{"compound": "monoclinic ordered MnI1.5Cl0.5", "space_group": "C2, no. 5", "method": "r2SCAN+U", "conventional cell volume (12 atoms) [Å³]": 477.1}
{"compound": "rhombohedral In(ClO2)3", "space_group": "R32, no. 155", "method": "DFT (r2SCAN)", "unit cell volume (hexagonal axes, 30 atoms) [Å³]": 601.2}
{"compound": "hexagonal Y3Ni2MnAl3", "space_group": "P-62m, no. 189", "method": "DFT (r2SCAN)", "conventional cell volume (Z = 1) [Å³]": 168.9}
{"compound": "szomolnokite (FeSO4·H2O)", "method": "RPBE", "unit-cell volume (36 atoms) [Å³]": 409.3}
{"compound": "orthorhombic BaGe", "space_group": "Cmcm, no. 63", "method": "PET-OMat-S (machine-learned potential)", "unit-cell volume (8 atoms) [Å³]": 273.0, "volume per atom [Å³]": 34.12}
{"compound": "Ca2IrGa7", "space_group": "P-4m2", "method": "DFT (r2SCAN)", "cell volume V (10 atoms) [Å³]": 188.9}
{"compound": "rhombohedral CdSi2", "space_group": "R-3m, no. 166", "method": "DFT-LDA", "cell volume (hexagonal axes, 18 atoms) [Å³]": 339.2, "volume per atom [Å³]": 18.84}
{"compound": "tetragonal ordered Cd0.5Mg0.5Te", "space_group": "P4/mmm, no. 123", "method": "DFT (r2SCAN)", "volume of the unit cell (4 atoms) [Å³]": 109.5, "volume per atom [Å³]": 27.37}
{"compound": "monoclinic Hf2TaTiO8", "space_group": "Pm, no. 6", "method": "DFT (PBEsol)", "volume of the conventional unit cell (Z = 1) [Å³]": 130.1}
{"compound": "cubic ThTc3C", "space_group": "Pm-3m, no. 221", "method": "r2SCAN+rVV10", "conventional cell volume [Å³]": 75.85, "number of formula units Z": 1, "volume per atom [Å³]": 15.17}
{"compound": "rhombohedral Sr3Ca5Te8", "space_group": "R-3m, no. 166", "method": "r2SCAN+rVV10", "volume of the unit cell (hexagonal axes) [Å³]": 1624, "number of formula units Z": 3}
{"compound": "monoclinic HfZr3Sn4S16", "space_group": "P2/m, no. 10", "method": "DFT (PBEsol)", "unit cell volume (24 atoms) [Å³]": 553.0}
{"compound": "orthorhombic TiSi3O8", "space_group": "Cmmm, no. 65", "method": "MACE-MPA-0 (machine-learned potential)", "conventional cell volume [Å³]": 207.0, "number of atoms in the cell": 24, "volume per atom [Å³]": 8.623}
{"compound": "cubic YF3", "space_group": "Pm-3m, no. 221", "method": "DFT (PBE)", "unit-cell volume [Å³]": 83.15, "number of atoms in the cell": 4, "volume per atom [Å³]": 20.79}
{"compound": "trigonal Al4Te2SeS", "space_group": "P3m1, no. 156", "method": "PBE+D3", "volume of the conventional unit cell (8 atoms) [Å³]": 219.1}
{"compound": "InGa2AsSb2", "space_group": "Imm2", "method": "hybrid DFT (HSE06)", "unit-cell volume [Å³]": 344.4, "number of atoms in the cell": 12}